Task: estimate the r2SCAN shifted to the HSE06 gap result for CsAlSe₂O₈ (space group C2/m).
Answer: static refractive index n(0) 1.64, optical permittivity ε_opt 2.70, n at 589 nm 1.66, double refraction at long wavelengths 0.030, birefringence at 589 nm 0.030 and Abbe's number 57

Task: estimate the r2SCAN+U+rVV10 result for Rb2HgMnCl6 (space group Fm-3m).
Answer: splitting between the top valence band and the next same-spin band 0.68 eV

Q: What does r2SCAN+rVV10 give for NpBr3 (space group P63/m)?
A: The splitting between the top valence band and the next same-spin band is 0.00 eV.

Task: estimate the r2SCAN+rVV10 with HSE06 band edges result for oxygen replacing antimony (O_Sb) in SnZnSbAs (space group Cc) (growth conditions giving the lowest defect formation energy).
Answer: formation energy ΔE_f with the Fermi level at the center of the bandgap 2.09 eV

Q: What does GAM give for titanium replacing scandium (Ti_Sc) in InScF₄ (space group P1̄) (1 of 6 replaced)?
A: The net magnetic moment of the simulation cell (spin only) is 0.999 μ_B and the maximum spin magnetic moment on a single atom is 0.911 μ_B.

Task: estimate the DFT-HSE06 result for Ca₅Te₃O₁₄ (space group Cmce).
Answer: optical permittivity ε_opt 3.41, real part of the refractive index 1.85, double refraction 0.029, R (below E_g) 0.088 and electronic polarizability α_e 30.2 Å³ per formula unit

Q: What does r2SCAN with spin–orbit coupling give for positive charge carriers (holes) in AlCdCl₄ (space group P1̄) (remark: The holes are so heavy that they may hop rather than move in bands, which the calculation assumes)?
A: The maximum PF/τ at 300 K is 9.7 ×10¹⁰ W/(m K² s), the maximum PF/τ at 600 K is 11 ×10¹⁰ W/(m K² s) and the maximum PF/τ at 900 K is 10 ×10¹⁰ W/(m K² s).

Task: estimate the DFT-r2SCAN result for LaY (space group Pmmn).
Answer: energy above the ground-state hull 15 meV atom⁻¹ and mass density 5.34 g/cm³

Q: What does r2SCAN+rVV10 give for VAcCsS₄ (space group P2₁/m)?
A: The principal EFG component V_zz at the Cs site is 4.36 ×10²¹ V/m², the Cs quadrupolar asymmetry parameter η_Q is 0.15, the Cs quadrupolar coupling constant C_Q (absolute value) is 0.362 MHz, the highest-frequency Cs NQR line is 0.077 MHz, the principal EFG component V_zz at the Ac site is 19.5 ×10²¹ V/m² and the Ac quadrupolar asymmetry parameter η_Q is 0.52.

Q: What does DFT-r2SCAN give for Pd₄MoW (space group P4/mmm)?
A: The elastic stiffness constant C11 is 407 GPa, the elastic stiffness constant C12 is 106 GPa, the elastic stiffness constant C13 is 163 GPa, the elastic stiffness constant C33 is 325 GPa, the elastic stiffness constant C44 is 111 GPa and the elastic stiffness constant C66 is 47.6 GPa.

Q: What does r2SCAN and r2SCAN+rVV10 give for Fe2P-type BaCl₂?
A: The ω_LO,max is 231 cm⁻¹.

Q: What does DFT-PBEsol give for Al₃AgSc₄ (space group Pmmm)?
A: The DOS near E_F (about ±0.2 eV) is 0.696 states/eV per atom, the Voigt–Reuss–Hill shear modulus is 39.85 GPa, the polycrystalline Young's modulus (Hill) is 103.2 GPa, the Poisson's ratio (Hill) is 0.295, the polycrystalline longitudinal sound velocity is 5.837 km s⁻¹ and the transverse wave speed c_T in a polycrystalline solid is 3.148 km s⁻¹.

Q: What does DFT-r2SCAN give for a neutral missing titanium atom (v_Ti) (next to 8 Ru) in CuRu₄Ti₅ (space group P4/m) (30-atom cell, chemical potentials of the pure elements)?
A: The defect formation energy is 3.52 eV.

Task: estimate the DFT-r2SCAN result for Ga₃Pd₂Sr₄ (space group C2/m).
Answer: B_0 37 GPa

Q: What does optB88-vdW give for La2AuZnSiGe (space group P-6m2) (1 + 1 superlattice)?
A: The DOS near E_F (about ±0.4 eV) is 0.666 states/eV per atom.

Q: What does r2SCAN+U give for Pu₃RbCs₄O₁₂ (space group I4/mmm)?
A: The Cs 5p PDOS per atom integrated over occupied states is 5.9, the mean energy of the filled cesium 5p states measured from the valence band edge is -6.74 eV, the Rb 4p PDOS per atom integrated over occupied states is 5.9, the mean energy of the filled rubidium 4p states measured from the valence band edge is -9.55 eV, the Pu 6d PDOS per atom integrated over occupied states is 1.6 and the mean energy of the filled plutonium 6d states measured from the valence band edge is -3.54 eV.

Q: What does DFT-PBEsol give for W₂MoTa (space group Fm3̄m) (remark: without LO-TO splitting)?
A: The highest-frequency Γ mode without LO–TO splitting is 224 cm⁻¹.

Q: What does r2SCAN+rVV10 give for Pb2O3 (space group R-3)?
A: The u_rms,∥c(Pb, 298 K) is 0.112 Å, the √⟨u_⊥c²⟩ of Pb at 298 K is 0.088 Å, the u_rms,∥c(O, 298 K) is 0.139 Å and the √⟨u_⊥c²⟩ of O at 298 K is 0.105 Å.

Q: What does r2SCAN+rVV10 give for BiYS₃ (space group P2₁/m) (600 K)?
A: The b-axis lattice thermal conductivity is 3.0 W/(m K).

Task: estimate the r2SCAN+D3(BJ) result for PbCl4 (space group I-42m) (at 1.5 GPa).
Answer: lowest q = 0 optical phonon frequency ν_opt (minus sign if imaginary) 67.73 cm⁻¹

Q: What does DFT-r2SCAN give for PrCeLi₂O₂Se₂ (space group P4mm)?
A: The Ce–O nearest-neighbor distance is 2.35 Å, the Pr–O nearest-neighbor distance is 2.37 Å and the Li–Se nearest-neighbor distance is 2.54 Å.

Q: What does DFT-r2SCAN give for the (010) surface of Sr2AgAl (space group P21/m) (7.0 Å film)?
A: The avg. NN distance r_NN is 2.932 Å, the slab thickness between the outermost nuclei is 4.791 Å and the shortest interatomic distance d_min is 2.513 Å.

Q: What does DFT-r2SCAN give for neutral titanium on the vanadium site (Ti_V) in MnV₂Ti (space group Immm) (36-atom cell, chemical potentials of the pure elements)?
A: The defect formation energy is 0.23 eV.

Task: estimate the SevenNet-0 (machine-learned potential) result for In₂Ga₃As₂Bi₃ (space group Imm2).
Answer: mean atomic volume 31.7 Å³/atom